Q: What does r2SCAN+rVV10 give for CuBe2AlTe4 [I-42m] (temperature: 300)?
A: The lattice thermal conductivity along the most conductive direction at 300 K (BTE, r2SCAN) is 19.37 W m-1 K-1, the Tr(κL)/3 of the isotopically pure material at 300 K (BTE, r2SCAN functional) is 20.10 W m-1 K-1, the 4ph scattering rate Γ_4ph normalised by the total rate for heat-carrying modes at 300 K (BTE with r2SCAN force constants) is 11.0 %, the phonon mean free path at which the normalized cumulative κL reaches 0.5 (BTE with r2SCAN, T = 300 K) is 174.1 nm, the lattice thermal conductivity along the a axis at 300 K from the Boltzmann transport equation with r2SCAN is 19.37 W m-1 K-1 and the κph(300 K) parallel to b from the Peierls–Boltzmann equation at the r²SCAN level is 19.37 W m-1 K-1.

Q: What does DFT (r2SCAN) give for LiSb3O8 [P21/c] (temperature: 300)?
A: The lattice thermal conductivity along the most conductive direction at 300 K (BTE, r2SCAN) is 9.85 W m-1 K-1, the Tr(κL)/3 of the isotopically pure material at 300 K (BTE, r2SCAN functional) is 8.11 W m-1 K-1, the 4ph scattering rate Γ_4ph normalised by the total rate for heat-carrying modes at 300 K (BTE with r2SCAN force constants) is 3.1 %, the phonon mean free path at which the normalized cumulative κL reaches 0.5 (BTE with r2SCAN, T = 300 K) is 65.3 nm, the lattice thermal conductivity along the a axis at 300 K from the Boltzmann transport equation with r2SCAN is 7.44 W m-1 K-1 and the κph(300 K) parallel to b from the Peierls–Boltzmann equation at the r²SCAN level is 9.85 W m-1 K-1.